| Compound | Functional | Remark | log10 of the number of compensating elementary charges per cm³ |
|---|---|---|---|
| GeSi:Ga (50% Si, N_Ga = 10^19.5 cm⁻³, T_growth = 475 °C) | VASP (PBEsol) | an upper limit | 12 |
| 10^17 cm⁻³ Zn-doped GaAs from growth at 700 °C and anion share 0.4 | HSE (33% exact exchange) defect energies in mass action | an upper limit | 12 |